First-principles data

crystal	space group	system	functional	remark	result
orthorhombic magnesium palladium silicide Mg2Pd8Si	Immm, orthorhombic	-	DFT (r2SCAN)	-	number of electrons in occupied 4d states per Pd atom 9.5; centroid of the occupied Pd 4d PDOS (EF = 0) -2.67 eV; number of electrons in occupied 3p states per Si atom 2.5; centroid of the occupied Si 3p PDOS (EF = 0) -4.37 eV
trigonal InGeAsS	P3m1, trigonal	-	r2SCAN+rVV10 and r2SCAN	-	strongest infrared line wavenumber 260 cm^-1; intensity of the strongest infrared line 589 km/mol; total IR intensity 686 km/mol; highest polar LO phonon frequency 301 cm^-1
monoclinic lead zirconium titanium oxide Pb3ZrTi2O9	Cm, monoclinic	free carriers (electrons)	HSE06 + spin-orbit coupling	-	Seebeck coefficient at 900 K and a carrier concentration of 1e+18 cm⁻³ -722 uV/K; Seebeck coefficient at 900 K and a carrier concentration of 1e+19 cm⁻³ -524 uV/K; Seebeck coefficient at 900 K and a carrier concentration of 1e+20 cm⁻³ -328 uV/K; Seebeck coefficient at 900 K and a carrier concentration of 1e+21 cm⁻³ -141 uV/K
tetragonal Cd5OSe4	I-4m2, tetragonal	-	DFT (PBEsol)	-	frequency of the lowest Γ-point optical mode (negative values denote imaginary frequencies) 28.72 cm^-1; κl,avg (300 K) 2.514 W/(m·K); basal-plane (⊥ c) lattice thermal conductivity at T = 300 K 2.932 W/(m·K); mean phonon thermal conductivity κph at 300 K, excluding phonon-isotope scattering 2.541 W/(m·K)
rhombohedral Y2(SO4)3 (yttrium(III) sulfate)	R-3c, rhombohedral	(01-12) facet	DFT (r2SCAN)	-	E_surf 0.5 J/m2
monoclinic vanadium nickel arsenide V3Ni4As4	Pm, monoclinic	-	DFT (r2SCAN)	-	ρλ figure of merit along the worst transport axis 61.1 ×10⁻¹⁶ Ω m²; spin polarization P of the electric current -22 %
triclinic silver zinc gallium sulfide AgZn3GaS5	P1, triclinic	zinc-site nickel, Wyckoff 1a (0.01, 0.79, 0.41), at the chemical potential limit that most favors the defect	r2SCAN with HSE06 band edges	further charges may be stable	formation energy (EF = Eg/2) 0.37 eV
orthorhombic Ag2SnTeSe2	Cmc2_1, orthorhombic	antisite tin on the silver sublattice, at the chemical potential limit most favorable to the defect	r2SCAN+rVV10 with HSE06 band edges	further charges may be stable	formation energy E_f of the defect with charge +3 for a Fermi level at the top of the valence band 0.62 eV; formation energy E_f of the defect with charge +2 for a Fermi level at the top of the valence band 0.49 eV; formation energy E_f of the defect with charge +1 for a Fermi level at the top of the valence band 0.14 eV; formation energy E_f of the defect with charge 0 for a Fermi level at the top of the valence band 0.88 eV